First-principles data

Task: estimate the r²SCAN result for YScO3 in Ibca.
Answer: computed band gap 4.5 eV
When YScO3 (phase not stated) is measured, the band gap is 5.8 eV (film, co-sputtered on Ge).

Task: estimate the HSE result for Cs6Au2HCl3 in C2/m.
Answer: computed band gap 3.4 eV